Calculations on CuPd6Sc (Fm-3m, no. 225) with DFT (r2SCAN) yield a volume per atom of 15.0 A^3/atom. Calculations on LaNbS4 (P2/c, no. 13) with hybrid DFT (HSE06) yield a volume per atom of 23.4 A^3/atom.